Simulation summary

crystal; space group; method; result
LaBiRu2O7; Imma; DFT (r2SCAN); DOS(E_F) (with SOC) 0.20 per eV per atom
Pt12CuIn3; P4/mmm; DFT (r2SCAN); DOS(E_F) (with SOC) 0.93 per eV per atom
Pd5AuP; P4/mmm; DFT (r2SCAN); DOS(E_F) (with SOC) 0.42 per eV per atom
AuTeO4; P2_1/c; DFT (r2SCAN); DOS(E_F) (with SOC) 0.07 per eV per atom
La2MnPt6B; R-3m; DFT (r2SCAN); "DOS(E_F) (with SOC) 0.36 per eV per atom; cohesive energy E_c including the spin-orbit interaction 5.69 eV atom⁻¹"
Sr2Au3As; Fmmm; DFT (r2SCAN); DOS(E_F) (with SOC) 0.33 per eV per atom
Au2HfIn; P4/mmm; DFT (r2SCAN); DOS(E_F) (with SOC) 0.45 per eV per atom
Ba3Ag4Bi4; Immm; r²SCAN+rVV10; DOS(E_F) (with SOC) 0.17 per eV per atom
InSb2Se; P2_1/m; r²SCAN+rVV10; DOS(E_F) (with SOC) 0.23 per eV per atom
HfCoCuAl; F-43m; DFT (r2SCAN); "DOS(E_F) (with SOC) 0.25 per eV per atom; cohesive energy E_c including the spin-orbit interaction 4.94 eV atom⁻¹"
BaSrIrSi; R3m; r²SCAN+rVV10; DOS(E_F) (with SOC) 0.74 per eV per atom
Sr2Au4Al3Sn; P-4m2; DFT (r2SCAN); DOS(E_F) (with SOC) 0.36 per eV per atom